Computed values

[PET-MAD-S 1.6 (machine-learned potential)] Bi3 Cs3 Sn1 (space group P1, triclinic): conventional cell volume (Z = 1) = 340.0 Å³
[PET-OMat-S (machine-learned potential)] InGa2AlAs4 (space group Cm): unit-cell volume = 401.8 Å³, number of formula units Z = 2
[PBEsol] C15 LaIr2: unit cell volume = 445.7 Å³, number of formula units Z = 8, volume per atom = 18.57 Å³
[r2SCAN] Cd1 O3 Zn2 (space group I-4m2, tetragonal): volume of the unit cell = 157.6 Å³, number of atoms in the cell = 12
[r2SCAN+rVV10] Ag5 Cl7 (space group P-1, triclinic): unit-cell volume = 258.6 Å³, number of formula units Z = 1, volume per atom = 21.55 Å³
[r2SCAN] Ba2Ir2GaSn3 (space group Cm): cell volume V = 416.3 Å³, number of atoms in the cell = 16, volume per atom = 26.02 Å³
[PBEsol] Mg4 Mo3 N8 W1 (space group Imm2, orthorhombic): unit cell volume = 306.6 Å³, number of atoms in the cell = 32
[r2SCAN] Ca1 N2 Ti1 (space group P4/nmm, tetragonal): unit cell volume (Z = 2) = 107.5 Å³, volume per atom = 13.44 Å³
[r2SCAN] Mg1 O1 Ta1 (space group P21/m, monoclinic): unit cell volume = 962.5 Å³, number of atoms in the cell = 78, volume per atom = 12.34 Å³
[LDA] Ag2 Cu1 Sn1 Te4 (space group I-42m, tetragonal): cell volume = 472.6 Å³, number of atoms in the cell = 16
[PBE] Cs1 La1 O2 (space group P63/mmc, hexagonal): conventional cell volume (8 atoms) = 172.2 Å³
[r2SCAN+rVV10] Be2 C2 Zr1 (space group P-3m1, trigonal): cell volume (Z = 1) = 46.95 Å³, volume per atom = 9.390 Å³
[r2SCAN] Hf1 S1 Se2 (space group P21/m, monoclinic): conventional cell volume = 184.9 Å³, number of atoms in the cell = 8
[PET-MAD-S 1.6+D3(BJ) (machine-learned potential)] KBr3 (space group R-3m): unit cell volume (hexagonal axes, Z = 3) = 535.9 Å³
[r2SCAN+rVV10] Hg1 La1 Mg1 (space group P-62m, hexagonal): unit-cell volume (9 atoms) = 240.5 Å³
[LDA] A15 Nb3Ga (space group Pm-3n): unit-cell volume (Z = 2) = 130.8 Å³
[r2SCAN] Rh2AlGe (space group P4/mmm): unit-cell volume (4 atoms) = 54.84 Å³
[PBEsol] stannite Ag2CdGeSe4 (space group I-42m): unit cell volume = 411.2 Å³, number of formula units Z = 2, volume per atom = 25.70 Å³
[PET-OMAD-S (machine-learned potential)] Ta4NbMo (space group Amm2): conventional cell volume (Z = 2) = 206.3 Å³
[HSE06] Ba2 Cd1 O6 W1 (space group I4/m, tetragonal): unit cell volume (20 atoms) = 291.2 Å³
[r2SCAN] Ir1 Os1 Sb1 Te3 (space group P21, monoclinic): unit cell volume = 267.7 Å³, number of formula units Z = 2, volume per atom = 22.31 Å³
[r2SCAN+rVV10] Be1 N2 Ti1 (space group P-4m2, tetragonal): cell volume (Z = 1) = 39.44 Å³
[r2SCAN] Ba2ZnTeO6 (space group R-3m): cell volume V (hexagonal axes, Z = 6) = 846.3 Å³, volume per atom = 14.11 Å³
[PBEsol] gallium mononitride (GaN) (space group R-3m, rhombohedral): cell volume (hexagonal axes, 12 atoms) = 142.4 Å³, volume per atom = 11.86 Å³
[r2SCAN] Al1 Cu1 Mg2 (space group P4mm, tetragonal): unit cell volume = 69.28 Å³, number of atoms in the cell = 4
[PBEsol] beta-lead difluoride: unit cell volume (12 atoms) = 204.7 Å³
[LAK] orthorhombic iron diselenide: volume of the unit cell = 129.0 Å³, number of atoms in the cell = 6, volume per atom = 21.50 Å³
[r2SCAN] griceite (lithium fluoride): unit-cell volume = 63.52 Å³, number of formula units Z = 4
[HSE12] B4 Fe1 Ni7 (space group Cmm2, orthorhombic) (remark: doubtful): volume of the conventional unit cell = 211.9 Å³, number of atoms in the cell = 24
[r2SCAN+rVV10] Am1 I5 (space group Cm, monoclinic): volume of the conventional unit cell (12 atoms) = 515.9 Å³, volume per atom = 42.99 Å³
[PBEsol] InGaAlAs3 (space group C2221): unit-cell volume = 585.5 Å³, number of formula units Z = 4
[r2SCAN] Al3 N6 Sc2 Y1 (space group Cm, monoclinic): cell volume = 264.2 Å³, number of atoms in the cell = 24